According to r²SCAN, AgTe2F9 (P-1) has a second-order elastic constant C45 of 3.7 GPa, a second-order elastic constant C46 of 2.3 GPa and a second-order elastic constant C56 of 1.8 GPa. At the r²SCAN level, Y6GeSe2S3 (C2/m) shows a second-order elastic constant C46 of 24.7 GPa. According to r²SCAN, SnZnBa (P6_3/mmc) has a second-order elastic constant C11 of 91.2 GPa, a second-order elastic constant C12 of 18.6 GPa, a second-order elastic constant C13 of 21.6 GPa, a second-order elastic constant C33 of 57.0 GPa and a second-order elastic constant C44 of 26.7 GPa. At the r²SCAN level, Ga3Sr4 (P-3) shows a second-order elastic constant C15 of 2.0 GPa. At the r²SCAN level, CaMgPtGa (C2/m) shows a second-order elastic constant C46 of 11.1 GPa. According to r²SCAN, HfTa5C4 (C2/m) has a second-order elastic constant C46 of -28.4 GPa. At the r2SCAN+rVV10 level, CH7ClCuN2O6 (Pnma) shows a second-order elastic constant C44 of 7.1 GPa, a second-order elastic constant C55 of 11.6 GPa and a second-order elastic constant C66 of 10.2 GPa. At the r2SCAN+rVV10 level, In2Se5 (C2/m) shows a second-order elastic constant C46 of -2.4 GPa. According to r2SCAN+rVV10, C11H12ClNO4 (P-1) has a second-order elastic constant C11 of 18.9 GPa, a second-order elastic constant C12 of 9.3 GPa, a second-order elastic constant C13 of 12.3 GPa, a second-order elastic constant C22 of 32.3 GPa, a second-order elastic constant C23 of 16.3 GPa and a second-order elastic constant C33 of 48.4 GPa. According to r²SCAN, Ba2Si5N8 (Pmn2_1) has a second-order elastic constant C11 of 363 GPa, a second-order elastic constant C12 of 76.4 GPa, a second-order elastic constant C13 of 80.6 GPa, a second-order elastic constant C22 of 322 GPa, a second-order elastic constant C23 of 124 GPa and a second-order elastic constant C33 of 317 GPa. According to r2SCAN+rVV10 and r2SCAN, ordered AlSb0.5As0.5 (P-4m2) has a second-order elastic constant C11 of 123 GPa, a second-order elastic constant C12 of 25.9 GPa, a second-order elastic constant C13 of 48.7 GPa, a second-order elastic constant C33 of 101 GPa, a second-order elastic constant C44 of 47.7 GPa and a second-order elastic constant C66 of 25.8 GPa. At the r²SCAN level, CaMg4S5 (C2/m) shows a second-order elastic constant C44 of 51.6 GPa, a second-order elastic constant C55 of 52.6 GPa, a second-order elastic constant C66 of 49.6 GPa, a second-order elastic constant C15 of -0.5 GPa, a second-order elastic constant C25 of 0.2 GPa and a second-order elastic constant C35 of -0.8 GPa. According to r²SCAN, VAlO4 (Cmcm) has a second-order elastic constant C44 of 93.7 GPa, a second-order elastic constant C55 of 65.3 GPa and a second-order elastic constant C66 of 71.4 GPa. At the r²SCAN level, AuY5 (C2/m) shows a second-order elastic constant C11 of 88.6 GPa, a second-order elastic constant C12 of 28.5 GPa, a second-order elastic constant C13 of 22.7 GPa, a second-order elastic constant C22 of 97.8 GPa, a second-order elastic constant C23 of 31.8 GPa and a second-order elastic constant C33 of 68.0 GPa. According to r2SCAN+U, SnMn3O6 (Pc) has a second-order elastic constant C44 of 62.6 GPa, a second-order elastic constant C55 of 77.4 GPa, a second-order elastic constant C66 of 86.3 GPa, a second-order elastic constant C15 of 3.9 GPa, a second-order elastic constant C25 of -7.3 GPa and a second-order elastic constant C35 of -0.4 GPa. According to r2SCAN+rVV10, C8H18N10S2 (P-1) has a second-order elastic constant C44 of 5.1 GPa, a second-order elastic constant C55 of 8.8 GPa, a second-order elastic constant C66 of 5.5 GPa, a second-order elastic constant C14 of -1.7 GPa, a second-order elastic constant C15 of 1.3 GPa and a second-order elastic constant C16 of -1.7 GPa. According to r²SCAN, InSi23 (Pm-3n) has a second-order elastic constant C11 of 145 GPa, a second-order elastic constant C12 of 51.4 GPa and a second-order elastic constant C44 of 56.1 GPa. According to r²SCAN, Bi3Sr5O12 (P-1) has a second-order elastic constant C24 of -11.3 GPa, a second-order elastic constant C25 of -5.0 GPa, a second-order elastic constant C26 of 4.6 GPa, a second-order elastic constant C34 of -3.0 GPa, a second-order elastic constant C35 of 10.1 GPa and a second-order elastic constant C36 of 0.2 GPa. At the r²SCAN level, Co2TiMg (Fm-3m) shows a second-order elastic constant C11 of 212 GPa, a second-order elastic constant C12 of 66.0 GPa and a second-order elastic constant C44 of 76.7 GPa. At the r2SCAN+U level, MgCr2O10P2 (P1) shows a second-order elastic constant C45 of 22.3 GPa, a second-order elastic constant C46 of 13.5 GPa and a second-order elastic constant C56 of 14.3 GPa. At the r²SCAN level, Hf3As2 (Pnma) shows a second-order elastic constant C44 of 99.7 GPa, a second-order elastic constant C55 of 68.1 GPa and a second-order elastic constant C66 of 94.7 GPa. At the r²SCAN level, Au3PtBa (P6_3/mmc) shows a second-order elastic constant C11 of 125 GPa, a second-order elastic constant C12 of 107 GPa, a second-order elastic constant C13 of 63.1 GPa, a second-order elastic constant C33 of 129 GPa and a second-order elastic constant C44 of 29.4 GPa. At the r²SCAN level, TiGe2 (P6222) shows a second-order elastic constant C11 of 259 GPa, a second-order elastic constant C12 of 46.8 GPa, a second-order elastic constant C13 of 48.6 GPa, a second-order elastic constant C33 of 328 GPa and a second-order elastic constant C44 of 80.4 GPa. According to r²SCAN, In8AgSr2 (P4/mmm) has a second-order elastic constant C11 of 70.1 GPa, a second-order elastic constant C12 of 21.0 GPa, a second-order elastic constant C13 of 30.6 GPa, a second-order elastic constant C33 of 63.2 GPa, a second-order elastic constant C44 of 22.8 GPa and a second-order elastic constant C66 of 19.4 GPa.